Simulation summary

| compound | symmetry | system | method | lattice heat conductivity [W/m·K] | monoisotopic lattice thermal conductivity [W/m·K] | lattice thermal conductivity of a polycrystal with 100 nm grains [W/m·K] | thermal diffusivity due to phonons [mm²/s] | constant-volume heat capacity [MJ/(m³ K)] | heat-capacity-weighted anharmonic linewidth (% of frequency) |
|---|---|---|---|---|---|---|---|---|---|
| IrGd6O12 | R-3 | T = 600 K | r2SCAN | 2.5 | 2.5 | 2.0 | 0.91 | 2.78 | 4.7 |